DFT results

Q: What does HSE06 + SOC give for valence-band holes in trigonal Ba3Sc2MoO9 (P-3m1)?
A: The thermoelectric power at 600 K and a carrier density of 1e+18 cm⁻³ is 802 uV/K, the thermoelectric power at 600 K and a carrier density of 1e+19 cm⁻³ is 604 uV/K, the thermoelectric power at 600 K and a carrier density of 1e+20 cm⁻³ is 407 uV/K and the thermoelectric power at 600 K and a carrier density of 1e+21 cm⁻³ is 217 uV/K.

Task: estimate the DFT (r2SCAN) result for tetragonal SrRhCuSi2 (I-4m2).
Answer: Im ε_inter at ħω = 0.5 eV 63, Im ε_inter at ħω = 0.75 eV 44, Im ε_inter at ħω = 1 eV 26, Im ε_inter at ħω = 1.25 eV 13, Im ε_inter at ħω = 1.5 eV 11 and Im ε_inter at ħω = 2 eV 5.7

Q: What does r2SCAN+rVV10 give for trigonal CsNaPaCl6 (P-31c)?
A: The cell volume per atom is 36.1 Å³ per atom.

Task: estimate the r2SCAN+rVV10 result for W(110) bonded to HfSi(210).
Answer: work of separation 4.23 J/m^2, work of adhesion (limited to the metal's work of cohesion) 4.23 J/m^2, contact angle θ 85 deg and equilibrium interface separation d_eq 1.91 Å

Task: estimate the DFT (r2SCAN) result for tetragonal TaCoIr2 (P4/mmm).
Answer: σ_abs/V for a small spherical nanoparticle in water at λ = 400–700 nm 6.5 μm²/μm³ and σ_abs/V for a small spherical nanoparticle in water at λ = 700–1350 nm 4.1 μm²/μm³

Task: estimate the DFT (r2SCAN) result for Y substituting for Sc (site 2 of 2) in Sc6PTe3Se2 (C2/m) (1 in 18).
Answer: electronic DOS in a window of about ±0.4 eV centered on the Fermi energy 0.452 states/eV per atom

Task: estimate the GAM result for the (110) surface of tetragonal thulium orthovanadate (I4_1/amd) (5.0 Å thick layer).
Answer: net magnetic moment μ 0.33 μB/atom

Q: What does r2SCAN+rVV10 give for Y4ZnTe3 (Cmcm)?
A: The shear elastic modulus is 34 GPa and the modulus of elasticity is 87 GPa.